According to AM05, AlMg₂NbO₆ (Fm3̄m) has a volume of the conventional unit cell (Z = 4) of 432.6 Å³.

At the r2SCAN meta-GGA level, MgMnO₆Tl₂ (R3̄) shows a cell volume (hexagonal axes, 30 atoms) of 335.1 Å³.

At the r2SCAN+rVV10 level, In15Ge16TcTe48 (C2) shows a cell volume V of 5070 Å³ and a number of formula units Z of 2.

According to r2SCAN meta-GGA, Ag₂O₆SbTa (Imma) has a unit cell volume (Z = 4) of 556.0 Å³.

According to r2SCAN+rVV10, magnesium triflate (R3̄) has a cell volume (hexagonal axes) of 643.6 Å³, a number of atoms in the cell of 51 and a volume per atom of 12.62 Å³.

According to DFT (PBEsol), NaSbF6 (Fm-3m) has a conventional cell volume (Z = 4) of 587.4 Å³.

According to DFT (PBE), LiAlO2 (P3m1) has a volume of the unit cell (Z = 1) of 41.09 Å³.

According to PET-MAD-S 1.6 (machine-learned potential), CaPt₆Ti (P4/mmm) has a conventional cell volume (8 atoms) of 128.2 Å³.

At the r2SCAN meta-GGA level, Fe₄Pd₃Pt (P4/mmm) shows a cell volume of 110.0 Å³ and a number of formula units Z of 1.

At the optB88-vdW level, CaCu5-type Cu₅Y shows a volume of the conventional unit cell (6 atoms) of 87.79 Å³ and a volume per atom of 14.63 Å³.

At the PET-MAD-S 1.6+D3(BJ) (machine-learned potential) level, AsAu₂PSr₄ (P2/m) shows a volume of the conventional unit cell of 251.0 Å³ and a number of formula units Z of 1.

At the MACE-MPA-0 (machine-learned potential) level, Ca₂SSe₂Zn (Cmc2₁) shows a volume of the conventional unit cell of 678.2 Å³ and a number of atoms in the cell of 24.

At the AM05+U level, EuMn₂Sb₂ (P3m1) shows a cell volume V (Z = 1) of 127.2 Å³.

At the DFT-LDA level, Br₃CsCu₂ (Cmcm) shows a cell volume of 632.8 Å³, a number of formula units Z of 4 and a volume per atom of 26.37 Å³.

According to r2SCAN meta-GGA, AsGa₂In₂PSb₂ (Pm) has a unit-cell volume of 222.9 Å³ and a number of atoms in the cell of 8.

According to DFT (PBEsol), CdLa₄MgPt₄ (C2/m) has a volume of the unit cell of 462.5 Å³ and a number of formula units Z of 2.

According to MACE-MPA-0 (machine-learned potential), Al₂GaInO₆ (R3) has a unit cell volume (hexagonal axes) of 301.5 Å³, a number of formula units Z of 3 and a volume per atom of 10.05 Å³.

At the DFT-LDA level, NiAs-type molybdenum mononitride shows a volume of the unit cell of 38.45 Å³ and a number of atoms in the cell of 4.

At the DFT (PBE) level, Hf₂KLaO₆ (Fm3̄m) shows a conventional cell volume (Z = 4) of 562.7 Å³.

At the r2SCANh level, cadmium silicon arsenide (Pna2₁) shows a unit-cell volume of 381.6 Å³ and a number of atoms in the cell of 16.

According to r2SCAN meta-GGA, F₆Hg₂OZn₂ (Fd3̄m) has a unit-cell volume (88 atoms) of 1133 Å³.

At the r2SCAN meta-GGA level, As₂LaPd₅Rb₂ (Cmcm) shows a unit cell volume (40 atoms) of 939.6 Å³.

According to DFT-LDA, MoNbS₄ (P6̄m2) has a unit-cell volume (6 atoms) of 105.3 Å³.

At the r2SCAN meta-GGA level, Al₃In₅Sb₈ (Cm) shows a unit cell volume of 1052 Å³ and a number of formula units Z of 2.

At the r2SCAN meta-GGA level, Sr2Pt8As (Amm2) shows a unit-cell volume of 419.1 Å³ and a number of formula units Z of 2.

At the MACE-MPA-0 (machine-learned potential) level, HfSi₂TaW₂ (Fmm2) shows a unit cell volume (Z = 4) of 373.9 Å³.

According to PET-OMat-S (machine-learned potential), CuPdSn8 (C222) has a conventional cell volume (20 atoms) of 499.5 Å³ and a volume per atom of 24.98 Å³.

At the PBE+D3(BJ) level, BiBr₈Ta (P2/m) shows a volume of the unit cell (Z = 1) of 320.2 Å³.

According to optB86b-vdW, Pb2CdBr6 (P-3) has a unit cell volume (Z = 1) of 287.6 Å³.

According to DFT (PBE), Ca₂GeHg₃ (R3̄m) has a volume of the unit cell (hexagonal axes) of 454.9 Å³, a number of atoms in the cell of 18 and a volume per atom of 25.27 Å³.

According to r2SCAN meta-GGA, Au₄InLa₂Sn₃ (P4̄m2) has a volume of the conventional unit cell (Z = 1) of 242.9 Å³.

According to PET-OMat-S (machine-learned potential), Cr5Ta (P6/mmm) has a unit cell volume of 79.88 Å³ and a number of formula units Z of 1.